First-principles data

Hg2AuCu intermetallic (space group P4/mmm) by LDA (remark: doubtful: it includes the strain energy of another functional's geometry) -> energy of mixing from Au3Cu and Hg3Cu in the Pm-3m structure -15.13 meV/atom